| formula | symmetry | case | functional | surface ionization energy [eV] |
|---|---|---|---|---|
| Ga2Al5IrO12 | P-1 | (100) surface | r2SCAN | 4.88 |
| calcium tin nitride CaSnN2 | R-3m | (10-14) slab | r2SCAN | 4.01 |